Simulation summary

AlGa2Pd8 (C2/m) by r²SCAN -> average interband dielectric loss factor ε″ over the 800–2500 nm band 35